Computed values

| Crystal | Symmetry | Functional | Result |
|---|---|---|---|
| V₂In | I4/mmm | r2SCAN + SOC | orbital magnetic moment of vanadium with spins along c -0.030 μ_B; μ_orb of V (spins ∥ a) -0.029 μ_B |
| MnRhIrPt | Pmmm | r2SCAN + SOC | μ_orb of Ir (spins ∥ a) -0.032 μ_B; orbital magnetic moment of iridium with spins along the b axis -0.029 μ_B |
| Fr₂RbMnO₄ | Imm2 | r2SCAN + SOC | orbital magnetic moment of manganese with spins along the b axis -0.021 μ_B |
| VFe2Co | F-43m | r2SCAN + SOC | μ_orb of V (spins ∥ a) -0.016 μ_B; μ_orb of Co (spins ∥ a) 0.059 μ_B |
| Mo₂Fe₂₁B₆ | Fm-3m | r2SCAN + SOC | μ_orb of Mo (spins ∥ a) -0.012 μ_B |
| NiPdAu | P4/nmm | r2SCAN + SOC | orbital magnetic moment of nickel with spins along c 0.053 μ_B; μ_orb of Ni (spins ∥ a) 0.057 μ_B |
| WFe₂Ni | I-4m2 | r2SCAN + SOC | orbital magnetic moment of nickel with spins along c 0.030 μ_B; μ_orb of Ni (spins ∥ a) 0.029 μ_B |
| TiTa₄Fe₅ | P4/mmm | r2SCAN + SOC | orbital magnetic moment of titanium with spins along c -0.008 μ_B |
| NiRh₅Ga₄ | P4/mmm | r2SCAN + SOC | orbital magnetic moment of nickel with spins along c 0.087 μ_B; μ_orb of Ni (spins ∥ a) 0.080 μ_B |
| RhPt₉Cu₂ | P4/mmm | r2SCAN + SOC | orbital magnetic moment of copper with spins along c -0.010 μ_B; μ_orb of Cu (spins ∥ a) -0.007 μ_B |
| CuCdCr₄Se₈ | F-43m | r2SCAN + SOC | μ_orb of Cu (spins ∥ a) 0.008 μ_B; μ_orb of Cr (spins ∥ a) -0.009 μ_B |
| TiCrMn | Imma | r2SCAN + SOC | μ_orb of Ti (spins ∥ a) -0.003 μ_B; μ_orb of Cr (spins ∥ a) -0.005 μ_B |
| NiRh₂Ir | I4/mmm | r2SCAN + SOC | orbital contribution to the Rh magnetic moment with spins oriented along [0 1 0.32] 0.007 μ_B; μ_orb of Rh (spins ∥ a) 0.004 μ_B |
| NaLi2CrF6 | R3 | r2SCAN + SOC | orbital magnetic moment of chromium with spins along c -0.026 μ_B; μ_orb of Cr (spins ∥ a) -0.026 μ_B |
| V₂MnIr₃ | Cmmm | r2SCAN + SOC | orbital magnetic moment of manganese with spins along the b axis 0.056 μ_B; orbital magnetic moment of vanadium with spins along c 0.024 μ_B; orbital magnetic moment of manganese with spins along c 0.040 μ_B |
| ScFeIn2 | Cmcm | r2SCAN + SOC | orbital magnetic moment of iron with spins along c 0.068 μ_B; orbital magnetic moment of iron with spins along the b axis 0.070 μ_B |
| K2MnVF6 | Fm-3m | r2SCAN + SOC | μ_orb of V (spins ∥ a) -0.026 μ_B |